Simulation summary

strontium magnesium pyrophosphate (SrMgP₂O₇) [P2₁/c, no. 14] (T/K = 600) was studied in DFT-r2SCAN, where its wavenumber below which modes carry 50% of the heat in a polycrystal with 100 nm grains equals 65 cm⁻¹ and its wavenumber below which modes carry 90% of the heat in a polycrystal with 100 nm grains equals 302 cm⁻¹. Ba2PN3 [Cmcm] was studied in DFT-r2SCAN, where its Ba 5p electron count per atom (filled states) equals 5.9, its occupied Ba 5p band centre relative to the VBM equals -12.50 eV, its P 3p electron count per atom (filled states) equals 1.4, its occupied P 3p band centre relative to the VBM equals -5.83 eV, its N 2p electron count per atom (filled states) equals 4.5 and its occupied N 2p band centre relative to the VBM equals -2.47 eV.